DFT results

ordered SrMgSi0.5Ge0.5 in P4mm, no. 99 by mBEEF -> unit cell volume 156.2 Å³, number of atoms in the cell 6, volume per atom 26.03 Å³
ordered In0.75Ga0.25P in R-3m, no. 166 by hybrid DFT (HSE06) -> volume of the conventional unit cell (hexagonal axes) 470.1 Å³, number of atoms in the cell 24
Zr2FeGe in P21/m by DFT (PBEsol) -> volume of the conventional unit cell (8 atoms) 138.7 Å³, volume per atom 17.34 Å³
ordered Rb0.5Na0.5BaP in P-4m2, no. 115 by MS-B86bl -> cell volume (6 atoms) 220.3 Å³, volume per atom 36.72 Å³
V2FeGa intermetallic in Ama2, no. 40 by DFT (PBEsol) -> unit cell volume 194.9 Å³, number of atoms in the cell 16
strontium lanthanum oxide Sr3LaO4 in Pm-3m, no. 221 by DFT (r2SCAN) -> unit cell volume 136.2 Å³, number of atoms in the cell 8
chalcopyrite BeCN2 in I-42d by DFT (r2SCAN) -> volume of the conventional unit cell (16 atoms) 97.60 Å³
TaW in P21/m by DFT (r2SCAN) -> unit-cell volume (Z = 2) 67.20 Å³, volume per atom 16.80 Å³
chromium boride Cr3B4 in Immm, no. 71 by DFT (r2SCAN) -> cell volume (Z = 2) 114.8 Å³
titanium yttrium nitride TiY3N4 in Pm, no. 6 by DFT (r2SCAN) -> unit cell volume 125.8 Å³, number of atoms in the cell 8
HgCd5S4Te2 in R3, no. 146 by DFT (PBEsol) -> unit cell volume (hexagonal axes, Z = 3) 996.8 Å³
cobalt iridium germanide Co3IrGe4 in C2/m, no. 12 by DFT (PBEsol) -> volume of the unit cell (Z = 2) 217.5 Å³
ordered Mg0.2Zn0.8S0.6Te0.4 in Imm2, no. 44 by vdW-DF-C09 -> cell volume 478.1 Å³, number of atoms in the cell 20
Hf2Zr3In in P4/mmm by PET-OMat-S (machine-learned potential) -> volume of the unit cell 137.2 Å³, number of atoms in the cell 6
Zr4VC3N2 in R-3m, no. 166 by DFT (PBEsol) -> unit cell volume (hexagonal axes) 347.1 Å³, number of atoms in the cell 30
niobium vanadium oxide NbV3O8 in C222, no. 21 by DFT (LDA) -> cell volume V (Z = 2) 263.4 Å³
Ge7C in P3m1, no. 156 by DFT (PBEsol) -> unit cell volume 161.4 Å³, number of formula units Z 1
RbPdTl in P21/m by DFT (r2SCAN) -> unit cell volume (6 atoms) 195.1 Å³
lithium copper iron oxide Li7CuFe2O10 in P-1, no. 2 by r2SCAN+U -> volume of the unit cell (Z = 1) 166.0 Å³
Cr6PdGa4 intermetallic in P4/mmm, no. 123 by DFT (r2SCAN) -> conventional cell volume 320.8 Å³, number of atoms in the cell 22
Ca2CuAgNiO2S2 in I-4m2, no. 119 by DFT (PBEsol) -> unit-cell volume 259.6 Å³, number of formula units Z 2
HfNiCuIn in F-43m by optB86b-vdW -> conventional cell volume (Z = 4) 248.9 Å³
CoNiCu intermetallic in P3m1, no. 156 by DFT (PBEsol) -> unit-cell volume (Z = 1) 32.05 Å³
Sr3Cu4Zn4 intermetallic in Immm, no. 71 by r2SCAN+rVV10 -> volume of the conventional unit cell (22 atoms) 461.8 Å³
AgCuHgSiS4 in I-4, no. 82 by hybrid DFT (HSE06) -> cell volume 334.9 Å³, number of formula units Z 2, volume per atom 20.93 Å³
TiSO in P21212, no. 18 by r2SCAN+rVV10 -> volume of the conventional unit cell (12 atoms) 166.6 Å³, volume per atom 13.89 Å³
cadmium zinc telluride CdZnTe2 in R3m, no. 160 by DFT (r2SCAN) -> cell volume (hexagonal axes) 764.2 Å³, number of formula units Z 6
NaIF2 in R-3m, no. 166 by PBEsol+D3(BJ) -> unit cell volume (hexagonal axes, Z = 3) 246.2 Å³
antiperovskite Cu3PdN by DFT (PBEsol) -> unit-cell volume 56.24 Å³, number of atoms in the cell 5
sodium lithium beryllium arsenide NaLiBe2As2 in P-3m1, no. 164 by DFT (PBEsol) -> cell volume 100.2 Å³, number of formula units Z 1
Sc4FeAl3 in P4/mmm by DFT (r2SCAN) -> volume of the conventional unit cell 148.4 Å³, number of formula units Z 1, volume per atom 18.55 Å³
Tl13Sb5O2 in P2/c, no. 13 by r2SCAN+rVV10 -> volume of the unit cell 1117 Å³, number of atoms in the cell 40